Simulation summary

formula  symmetry  case  method  a-axis phonon thermal conductivity κ_ph [W m-1 K-1]  κ_L along b [W m-1 K-1]  phonon thermal conductivity parallel to c [W m-1 K-1]
SrMn2(PO4)2  R-3  at 300 K  r²SCAN+U  1.6  1.6  1.3